Simulation summary

With r²SCAN, we obtain for Sr3Rh4Ge4 in Immm a rhodium 4d occupation number per atom of 8.6, a normalized first moment of the occupied Rh 4d projected density of states about EF of -2.40 eV, a germanium 4s occupation number per atom of 1.5, a normalized first moment of the occupied Ge 4s projected density of states about EF of -8.89 eV, a germanium 4p occupation number per atom of 3.0 and a normalized first moment of the occupied Ge 4p projected density of states about EF of -2.97 eV.
With r²SCAN, we obtain for Ge2O3(SO4) in Pmn21 a powder SHG coefficient of 0.78 pm/V, a largest nonlinear optical coefficient d with fundamental and second harmonic polarised in the same direction of 1.13 pm/V and a Miller δ of 0.199 pm/V.
Calculations on Sc5Sb3S in No. 193 with r²SCAN yield a phonon free energy Fph(50 K) of 32 meV per atom, a phonon free energy Fph(100 K) of 28 meV per atom, a phonon free energy Fph(200 K) of 10 meV per atom, a phonon free energy Fph(298 K) of -19 meV per atom, a phonon free energy Fph(600 K) of -150 meV per atom and a phonon free energy Fph(1000 K) of -383 meV per atom.
With r2SCAN+U+rVV10, we obtain for WBrCl3 in No. 2 a valence-band separation Ev1 − Ev2 within the VBM spin channel of 0.11 eV.
With GGA-PBEsol, we obtain for W2IrCu in No. 139 a cell volume per atom of 14 Å³ per atom.
Calculations on Ba3Hf2O7 in No. 139 with HSE yield a computed energy band gap of 5.2 eV.
Calculations on MgScAlTe4 in I-4 with mTASK yield a conduction-band effective mass of 0.75 m_e.
Calculations on Sc2CoAu in No. 123 with r²SCAN yield a Co-site μ_spin magnitude (incl. SOC) of 1.68 Bohr magnetons and a net spin magnetic moment including spin–orbit interaction of 1.19 μB per formula unit.
Calculations on perovskite SrOsO3 in No. 62 with r²SCAN yield a fractional change in magnetic moment per fractional change in volume of 0.14 and a bulk modulus −V(∂P/∂V) of 200 GPa.
Calculations on VZrCN in R-3m with GGA-PBEsol yield an incompressibility of 280 GPa.
With r2SCAN shifted to the HSE06 gap, we obtain for KYMo2O8 in No. 164 an optical absorption edge at 1 μm⁻¹ (direct transitions only) of 5.63 eV, a computed offset of the absorption onset above the band gap of 0.08 eV, an optical absorption edge at 10 μm⁻¹ (direct transitions only) of 5.75 eV, a direct optical absorption coefficient α at λ = 589 nm of 0.00 per μm and a maximum theoretical PV efficiency for a 0.5-micrometer-thick absorber (direct absorption only) of 0.0 %.
Calculations on KCu2SnF8 in No. 2 with r2SCAN+U yield a net spin moment of 0.1 μ_B/atom.
Calculations on Ga on In's site in In3GaO6 in R-3 with r2SCAN with HSE06 band edges yield a luminescence band width at 300 K for capture of an electron by the defect with charge +1 of 0.61 eV.
Calculations on (NH4)2SrFe(CN)6 in P21/c with r2SCAN+rVV10 yield a shear modulus of 10.8 GPa, an elastic modulus of 29.3 GPa, a negative ratio of transverse to axial strain of 0.36, a crystallographic density Dx of 1.89 g/cm^3, a bulk modulus −V(∂P/∂V) of 34.9 GPa and a Ranganathan–Ostoja-Starzewski anisotropy index of 0.84.
Calculations on O vacancy in Na2LuMoO4(PO4) in Ibca (site 16f at 0.24 0.01 0.57, in the growth that favours it most) with r2SCAN with HSE06 band edges (remark: further charges may be stable) yield an E_form (EF at midgap) of 0.36 eV.
Calculations on Cu4Au3Al in No. 123 with r²SCAN yield a cell volume per atom of 14 Å³ per atom.
Calculations on strontium niobium oxynitride (SrNbO2N) in No. 46 with r2SCANh yield a cell volume per atom of 13 Å³ per atom.
With r²SCAN, we obtain for Tl3VO4 in Imm2 a hull distance of 7 meV per atom, a cohesive energy (E_coh) of 4.46 eV per atom, a crystallographic density Dx of 7.68 g/cm^3 and a ΔEf with SOC of -1.618 eV per atom.
With r²SCAN, we obtain for Ca3IrN3 in No. 63 a cell volume per atom of 16 Å³ per atom.
With r²SCAN, we obtain for TaGa in No. 63 a principal EFG component Vzz at the Ta site of 5.55 ×10²¹ V/m², an asymmetry parameter η of the Ta EFG tensor of 0.29, a magnitude of e²qQ/h at the Ta site of 425 MHz, a highest zero-field quadrupole resonance frequency of the Ta nuclei of 90.4 MHz, a principal EFG component Vzz at the Ga site of 0.39 ×10²¹ V/m² and an asymmetry parameter η of the Ga EFG tensor of 0.84.
With r²SCAN, we obtain for MoRhSi in No. 62 a heat of formation of -0.6 eV per atom.
Calculations on Ni on Zn's site in Zn3BeSe4 in P-43m with r2SCAN with HSE06 band edges yield a ZPL (h⁺ capture at q = -1) of 1.88 eV, a lattice reorganization energy λ (h⁺ capture, initial q = -1) of 0.25 eV, a ⟨ħω⟩ (h⁺ capture, initial q = -1) of 31 meV, a lower bound to the Huang-Rhys S factor for hole capture at a centre in charge state -1 of 8.1, a classical barrier for nonradiative hole capture in charge state -1 of 2.65 eV and a PL band maximum ħω_max for radiative capture of a VBM hole in charge state -1 of 1.63 eV.
Calculations on p-type carriers in Mg3MoN4 in No. 31 with HSE06 + spin-orbit coupling yield a Seebeck coefficient at 300 K and a carrier concentration of 1e+18 cm⁻³ of 682 μV/K, a Seebeck coefficient at 300 K and a carrier concentration of 1e+19 cm⁻³ of 485 μV/K, a Seebeck coefficient at 300 K and a carrier concentration of 1e+20 cm⁻³ of 292 μV/K and a Seebeck coefficient at 300 K and a carrier concentration of 1e+21 cm⁻³ of 132 μV/K.
With HSE, we obtain for Ca3MnFe2O8 in No. 4 a computed energy band gap of 3.0 eV.